First-principles data

| Crystal | Symmetry | System | Theory | Remark | m<sub>e</sub>* [mₑ] |
|---|---|---|---|---|---|
| HfSnPtSe3S3 | P1 | - | vdW-DF | - | 0.69 |
| cesium sodium palladium antimonide (CsNaPdSb<sub>2</sub>) | Cmcm | - | r2SCAN+rVV10 | - | 0.74 |
| S<sub>2</sub>Sb | C2/m | - | r2SCAN+rVV10 | - | 0.53 |
| (H3O)I·2H2O | Cc | - | r2SCAN+rVV10 | - | 0.35 |
| Al<sub>4</sub>AsP<sub>2</sub>Sb | R3m | - | r²SCAN | - | 0.34 |
| magnesium tin zinc oxide (Mg<sub>2</sub>SnZnO<sub>4</sub>) | Pmm2 | - | optB88-vdW | - | 0.36 |
| cesium silver rhodium fluoride (CsAg<sub>2</sub>RhF<sub>6</sub>) | R-3 | - | LDA | - | 0.53 |
| strontium lanthanum tin oxide (SrLa<sub>2</sub>SnO<sub>6</sub>) | R-3 | - | LDA | - | 0.48 |
| magnesium silver aluminum sulfide (Mg<sub>2</sub>AgAlS<sub>4</sub>) | I-42m | - | LDA | - | 0.23 |
| K2MgCl2I2 | I4/mmm | - | GGA-PBEsol | - | 0.39 |
| C<sub>26</sub>H<sub>26</sub>Br<sub>2</sub>N<sub>2</sub>Se<sub>3</sub> | P-1 | - | HISS | - | 1.62 |
| C<sub>6</sub>H<sub>5</sub>NO<sub>3</sub> | P2<sub>1</sub>/m | pressure: 2 GPa | HSE06+D3 | - | 1.95 |
| sodium strontium cobalt hydride (NaSrCoH<sub>6</sub>) | F-43m | - | r²SCAN | - | 0.79 |
| IK<sub>2</sub>ORb | P4/mmm | - | r2SCAN+rVV10 | - | 0.36 |
| PbSe<sub>2</sub>Sr<sub>4</sub>Te<sub>3</sub> | Cm | - | r²SCAN | doubtful | 0.20 |
| tetragonal GaAsS4 | I-4, tetragonal | - | GGA-PBEsol | - | 0.69 |